DFT results

| Formula | Space group | Theory | Computed minimum vertical gap between the valence and conduction bands [eV] | Computed band gap including spin-orbit coupling [eV] | Mass per unit volume [g/cc] | Energy relative to competing phases [meV per atom] |
|---|---|---|---|---|---|---|
| LuMg2SbO6 | R3 | HSE06 | 5.50 | 5.31 | 6.39 | 12 |